DFT results

When MgNiAs (F-43m) is calculated with DFT (PBEsol), the bulk modulus is 103 GPa.

We ran r2SCANh on orthorhombic potassium chromium arsenide K2CrAs (#63) and found that its band gap by r2SCANh is 1.54 eV and its excess of the least direct gap over the band gap by r2SCANh is 0.04 eV.

We ran DFT (PBEsol) on tetragonal sodium mercury sulfide Na2HgS2 (#139) (remark: doubtful: the cell is unstable against strain in DFT) and found that its elastic constant C11 is 43.51 GPa, its elastic constant C12 is 15.36 GPa, its elastic constant C13 is 7.36 GPa, its elastic constant C33 is 72.58 GPa and its elastic constant C44 is -15.34 GPa.

When rhombohedral lanthanum copper cobalt oxide La2CuCoO6 (#148) is calculated with DFT (r2SCAN), the density is 7.24 g/cm³, the energy above competing phases is -10 meV/atom and the cohesive energy is 5.77 eV/atom.

When monoclinic beryllium aluminum oxide Be2Al2O5 (#15) is calculated with DFT (r2SCAN), the density is 3.52 g/cm³, the energy above competing phases is 108 meV/atom and the cohesive energy is 6.29 eV/atom.

When monoclinic barium copper palladium oxide Ba2CuPdO4 (#12) is calculated with r2SCAN+rVV10, the volume is 16.5 Å³ per atom.

We ran DFT (r2SCAN) on tetragonal VBO4 (#82) and found that its net moment is 0.00 μB per atom.

We ran SevenNet-0 (machine-learned potential) on a Si(In) center in trigonal scandium indium nitride Sc2InN3 (#164) (in-plane biaxial strain of +3%, (0001) orientation (pseudocubic {111}), 1-in-4 substitution) and found that its substitution energy is -0.26 eV.

When tetragonal lanthanum thorium tin carbide La4Th2Sn2C (#139) is calculated with r2SCAN+rVV10, the density is 8.25 g/cm³ and the cohesive energy is 5.39 eV/atom.

When beta-cristobalite silica (#122) (uniaxially strained by +1% along [001]) is calculated with DFT (r2SCAN), the hole mass (harmonic mean over directions) is 3.182 m_e.

We ran DFT (PBE) on LiMnCrF6 (P2/c) and found that its largest atomic moment is 4.04 μB, its magnetisation is 0.70 T and its lead of parallel spins over the best other order is 5 meV per magnetic atom. As measured, LiMnCrF6 (phase not stated) has a saturation moment per atom of 0.456 μB (4.2 K).

We ran DFT (r2SCAN) on cubic nickel hydride (#216) and found that its density is 7.27 g/cm³, its cohesive energy is 3.51 eV/atom and its states at Fermi level is 0.356 per eV per atom.

We ran DFT (PBEsol) on Mg2ZnO3 (Immm) and found that its static permittivity is 13.7.

We ran DFT (r2SCAN) on hexagonal molybdenum chromium phosphide MoCrP2 (#194) and found that its energy of formation is -0.63 eV per atom.

We ran PBEsol+D3(BJ) on an As(Se) center in trigonal ordered In0.25Ga0.75Se0.25S0.75 (#156) (substituted fraction x = 1/4) (remark: doubtful) and found that its calculated widest gap near the Fermi level is 0.509 eV.

When a sheet of InSbSe3 (R3m) (2 layers) is calculated with vdW-DF-cx, the cleavage energy is 0.36 J/m².

We ran DFT (r2SCAN) on triclinic Hf2GeO6 (#2) and found that its net moment is 0.00 μB per atom.

We ran r2SCAN+U on rhombohedral sodium osmium vanadium oxide Na2OsVO6 (#146) and found that its volume is 11.9 Å³ per atom.

We ran time-dependent LDA on tetragonal silicon disulfide (#122) and found that its main peak of electron energy loss by TDDFT is 19.6 eV.

We ran DFT (r2SCAN) on orthorhombic ordered Sr0.5Ca0.5RuO3 (#26) and found that its largest atomic moment is 1.12 μB, its magnetisation is 0.40 T, its size of the spin polarisation at Fermi level is 100 % and its lead of parallel spins over the best other order is 31 meV per magnetic atom.

When CsCl-type cobalt aluminide is calculated with DFT (PBE), the density of states within about 0.2 eV of the Fermi level is 0.453 states/eV per atom, the mean Fermi velocity is 3.125 10⁵ m/s, the Drude plasma energy (mean over directions) is 3.961 eV and the resistivity times mean free path, ρλ (mean over directions) is 17.31 10⁻¹⁶ Ω m².

We ran DFT (r2SCAN) on hexagonal CaRh3SiB (#187) and found that its density is 7.30 g/cm³, its cohesive energy is 5.62 eV/atom and its states at Fermi level is 0.39 per eV per atom.

We ran r2SCAN+U on orthorhombic MgNiO(OH)F (#59) and found that its largest atomic moment is 1.68 μB, its magnetisation is 0.00 T and its lead of parallel spins over the best other order is -37 meV per magnetic atom.

We ran PBE+D3(BJ) on a freestanding sheet of monoclinic HfSSe (#11) (3-layer slab) and found that its cleavage energy is 0.41 J/m².